Computed values

r²SCAN+rVV10 with HSE06 band edges gives a Re(0001)/BaWO4(001) stack a Φ_Bn of 2.02 eV.

r2SCAN meta-GGA gives ThSc4Mg3 (space group P4/mmm) a plasma energy ħω_p of 3.13 eV, an rms electron group velocity at E_F of 3.05 ×10⁵ m/s, an interconnect figure of merit ρλ of 16.6 ×10⁻¹⁶ Ω m², an ω_p,min of 2.76 eV, a highest plasma frequency ω_p in any direction of 3.29 eV and a ρ × λ (best axis) of 15.5 ×10⁻¹⁶ Ω m².

r2SCAN meta-GGA gives Zr3TiO8 (space group P-43m) (under 7.5 GPa) (remark: doubtful) an electron effective mass m* of 1.99 m0.

r²SCAN+rVV10 predicts that 1T-HfS2 (space group P-3m1) has a formation energy of -1.8 eV per atom.

r2SCAN meta-GGA predicts that SrYAg10 (space group Pmmm) has an ε_2 at 3 eV excluding the intraband (Drude) term of 3.3 and an ε_2 at 5 eV excluding the intraband (Drude) term of 4.6.

r2SCAN meta-GGA gives CaCo2Si3 (space group Cmcm) a d_NN(Co–Si) of 2.26 Å and a d_NN(Ca–Si) of 2.99 Å.

r2SCAN meta-GGA predicts that SnO2-Ga2O3-WO3 glass (14.9 mol% Ga2O3 and 13.8 mol% WO3, balance SnO2) (remark: a learned potential made the glass) has a static relative permittivity of 12.889.

r2SCAN meta-GGA predicts that carbon-vacancy-assisted migration of carbon-site antimony in diamond-cubic C (-1 charge state) (remark: r2SCAN's barrier changed by -0.91 eV from the smaller supercell to the larger, so it may not be converged in the cell's size; this method missed its lab check) has an activation energy for 3D migration of 10.07 eV.